At the r2SCAN+rVV10 level, monolayer arsenene on Bi(0001) shows a unrelaxed work of separation of 0.314 J/m², a spacing of 3.069 Å, a work function of the contact of 4.014 eV and a change of vacuum level on adding the sheet of 0.112 eV. At the r2SCAN+U level, orthorhombic Ni₂FeO₂(BO₃) (space group Pbam) shows a mean spins with what they induce (Fe) of 5 μB.